Crystal  Symmetry  Method  Remark  Result
Sc4NCl6  Pbam  r2SCAN  -  cell volume (22 atoms) 488.4 Å³
tetragonal PbHgSTe  P4/mmm, tetragonal  PBEsol  -  cell volume 107.5 Å³; number of formula units Z 1; volume per atom 26.87 Å³
Ag6ZnGa  P-6m2  SOGGA11  -  cell volume (8 atoms) 143.2 Å³
orthorhombic HfSi₂C₂Sn  Imm2, orthorhombic  PBE  -  cell volume 182.8 Å³; number of formula units Z 2; volume per atom 15.23 Å³
Hg5SeTe4  I-4m2  PET-OMat-S (machine-learned potential)  -  cell volume 714.2 Å³; number of formula units Z 2
cubic lanthanum aluminate  Pm3̄m, cubic  PBE  -  cell volume 55.61 Å³; number of atoms in the cell 5
hexagonal YNiAs  P6₃/mmc, hexagonal  PBE  -  cell volume (6 atoms) 110.3 Å³
TaWN2  Pnma  r2SCAN  -  cell volume 167.5 Å³; number of formula units Z 4; volume per atom 10.47 Å³
orthorhombic Fe₃Al₂B₂  Cmmm, orthorhombic  r2SCAN  -  cell volume (14 atoms) 140.0 Å³
triclinic Cs₂ZnP₂Se₆  P1̄, triclinic  r2SCAN+rVV10  -  cell volume (22 atoms) 662.6 Å³; volume per atom 30.12 Å³
orthorhombic Sc₆Co₃InGa₂  Cmmm, orthorhombic  r2SCAN  doubtful  cell volume 429.8 Å³; number of formula units Z 2
MgAu2Al  Fm-3m  r2SCAN  -  cell volume 266.2 Å³; number of formula units Z 4
trigonal YAlNAs  P3m1, trigonal  PBEsol  -  cell volume 80.06 Å³; number of formula units Z 1
orthorhombic NaCdAs  Pnma, orthorhombic  r2SCAN  -  cell volume (Z = 4) 271.8 Å³; volume per atom 22.65 Å³
Y3Pd2In3  P-62m  r2SCAN  -  cell volume (8 atoms) 187.0 Å³
trigonal STGS  P321, trigonal  r2SCAN  -  cell volume (Z = 1) 303.8 Å³
trigonal TiMo₅  P3̄m1, trigonal  HSE06  -  cell volume (6 atoms) 92.04 Å³
tetragonal YScP₂  P4/mmm, tetragonal  LDA  -  cell volume 78.81 Å³; number of atoms in the cell 4
tetragonal thallium tetracyanoborate  I4̄m2, tetragonal  r2SCAN  -  cell volume 382.2 Å³; number of formula units Z 2
TaMn2  P63/mmc  r2SCAN0  -  cell volume (12 atoms) 197.3 Å³
monoclinic bismuth antimonate  Cm, monoclinic  r2SCAN  -  cell volume (Z = 2) 180.1 Å³
Hg2GeSe4  Fddd  r2SCAN+rVV10  -  cell volume 1527 Å³; number of formula units Z 8
B2 NiAl  Pm-3m  PBE  -  cell volume (Z = 1) 24.23 Å³
tetragonal Nb₅S₄  I4/m, tetragonal  r2SCAN  -  cell volume (18 atoms) 311.2 Å³
trigonal manganese(II) chloride  P3̄m1, trigonal  PBE+D2  not the ground state  cell volume (Z = 1) 67.99 Å³; volume per atom 22.66 Å³
orthorhombic Ti₃Ni₄Ge₄  Immm, orthorhombic  vdW-DF3-opt1  -  cell volume (22 atoms) 298.0 Å³
YNiGeSi  Cmcm  r2SCAN  -  cell volume 268.3 Å³; number of formula units Z 4; volume per atom 16.77 Å³
tetragonal CsLiCoF₄  P4/mmm, tetragonal  PET-OMat-S+D3(BJ) (machine-learned potential)  -  cell volume (Z = 1) 115.5 Å³
orthorhombic TaNbO₄  Cmmm, orthorhombic  PBEsol  -  cell volume 140.1 Å³; number of formula units Z 2
TaRuPtNi  Pmmm  LDA  -  cell volume 54.58 Å³; number of atoms in the cell 4
monoclinic La₂RhAuZn  P2₁/m, monoclinic  r2SCAN  -  cell volume 240.4 Å³; number of formula units Z 2; volume per atom 24.04 Å³
monoclinic In₂AlGaSSe₃  Pm, monoclinic  PBEsol+D3(BJ)  -  cell volume 199.5 Å³; number of formula units Z 1